1. Mg2ZrZn4 (space group Immm): r2SCAN L* 81, CIELAB a* 3, b* (CIELAB color) -1, C* (CIELAB color) 3
2. Sc2Fe3Ir (space group P6_3/mmc): r2SCAN L* 77, CIELAB a* 5, b* (CIELAB color) 4, C* (CIELAB color) 6
3. Pt2NiGe (space group I4/mcm): r2SCAN L* 85, CIELAB a* -2, b* (CIELAB color) 5, C* (CIELAB color) 5
4. Al8Ge (space group I4/mmm): r2SCAN L* 96, CIELAB a* 0.00, b* (CIELAB color) -1, C* (CIELAB color) 1